DFT results

Q: What does HSE06+D3 give for a sheet of arsenic selenide (space group P-3m1, No. 164) (1 layer thick)?
A: The cleavage energy is 0.24 J/m².

Task: estimate the rVV10 result for a sheet of SbAt3 (space group R-3, No. 148) (2-layer-thick film).
Answer: cleavage energy 0.34 J/m²

Q: What does r2SCAN+D3(BJ) give for a sheet of TiS5 (space group Cmcm, No. 63) (2-layer-thick film)?
A: The cleavage energy is 0.33 J/m².

Task: estimate the rVV10 result for a sheet of Hf3S4SeTe (space group Cm, No. 8) (2-layer-thick film).
Answer: cleavage energy 0.36 J/m²

Q: What does rVV10 give for a sheet of MnRuSe2 (space group P-4m2) (1 layer)?
A: The cleavage energy is 0.48 J/m².

Task: estimate the rVV10 result for a sheet of CdCa2I6 (space group P-31m, No. 162) (4-layer-thick film).
Answer: cleavage energy 0.26 J/m²

Task: estimate the HSE06+D3 result for a sheet of 16H polytype of cadmium(II) iodide (space group P63mc, No. 186) (1 layer thick).
Answer: cleavage energy 0.13 J/m²

Q: What does HSE06+D3 give for a sheet of SiAsS (space group P-1, No. 2) (1 layer thick)?
A: The cleavage energy is 0.20 J/m².

Q: What does rVV10 give for a sheet of Pb2KC2O6F (space group P63/mmc, No. 194) (1 layer thick)?
A: The cleavage energy is 0.67 J/m².

Q: What does r2SCAN+D3(BJ)-ATM give for a sheet of Ga5InSe5S (space group Cm, No. 8) (1 layer thick)?
A: The cleavage energy is 0.22 J/m².

Task: estimate the r2SCAN+D3(BJ) result for a sheet of MoZrS2Te2 (space group Cm, No. 8) (1 layer thick).
Answer: cleavage energy 0.45 J/m²

Q: What does HSE06+D3 give for a sheet of PbMn2I6 (space group C2/m) (1 layer)?
A: The cleavage energy is 0.13 J/m².

Q: What does rVV10 give for a sheet of V2ZrTe6 (space group C2/m, No. 12) (1 layer thick)?
A: The cleavage energy is 0.44 J/m².

Q: What does r2SCAN+rVV10 give for a sheet of PbLa2I2 (space group P-3m1, No. 164) (3-layer-thick film)?
A: The cleavage energy is 0.20 J/m².

Q: What does HSE06+D3 give for a sheet of ordered In0.5Ga0.5Se0.5Te0.5 (space group P3m1, No. 156) (1 layer thick)?
A: The cleavage energy is 0.18 J/m².